Simulation summary

Fr$_{2}$AgBiI$_{6}$ in Fm$\bar{3}$m by r2SCAN+rVV10 => electron density-of-states effective mass 0.56 m_0, effective conduction band density of states (300 K) 1e+19 cm⁻³, energy difference between the first and second conduction bands 2.27 eV, hole mass 0.38 m_0, hole DOS effective mass 1.1 m_0, effective DOS N$_{v}$ (T = 300 K) 2.9e+19 cm⁻³
SrSnSeS in Pmm2 by HSE06 with spin–orbit coupling => conductivity-to-relaxation-time ratio (undoped, a direction, 300 K) 6.1e-05 ×10¹⁸ per Ω m s, conductivity-to-relaxation-time ratio (undoped, a direction, 600 K) 0.018 ×10¹⁸ per Ω m s, conductivity-to-relaxation-time ratio (undoped, a direction, 900 K) 0.16 ×10¹⁸ per Ω m s, σ$_{b}$/τ (undoped, 300 K) 0.00013 ×10¹⁸ per Ω m s, σ$_{b}$/τ (undoped, 600 K) 0.036 ×10¹⁸ per Ω m s, σ$_{b}$/τ (undoped, 900 K) 0.31 ×10¹⁸ per Ω m s
Nb$_{3}$Pt(110) [Pm$\bar{3}$n] on top of CdSe(110) [F$\bar{4}$3m] by r2SCAN+rVV10 => shortest nearest-neighbor distance across the interface 2.57 Å, interface dipole barrier -0.65 eV
Ru2VO6 in P42/mnm by r2SCAN+U => volume per atom 10.3 Å³ per atom
IrF$_{3}$(10$\bar{1}$1) [R$\bar{3}$c] grown on KI(100) [Fm$\bar{3}$m] by r2SCAN+rVV10 with HSE06 band edges => VBM of IrF$_{3}$ relative to KI -0.569 eV, CBM of IrF$_{3}$ relative to KI -2.05 eV
NbMn$_{4}$Ni$_{15}$ in P4/mmm by r2SCAN meta-GGA => ρλ figure of merit along the worst transport axis 35.5 ×10⁻¹⁶ Ω m², current spin polarisation P 12 %
Na$_{4}$CaU$_{3}$N$_{8}$ in R$\bar{3}$m by r2SCAN with spin–orbit coupling => spin splitting of the valence band 0.00 meV, valence-band spin-splitting coefficient α 0.00 eV Å, conduction-band spin splitting 0.00 meV, spin-splitting strength α in the conduction band 0.00 eV Å
lawsonite (CaAl$_{2}$Si$_{2}$O$_{7}$(OH)$_{2}$·H$_{2}$O) in Cmcm by r2SCAN shifted to the HSE06 gap => a-axis refractive index at 589 nm 1.64, refractive index for 589 nm light polarised parallel to the b-axis 1.65, refractive index n$_{c}$ at 589 nm 1.66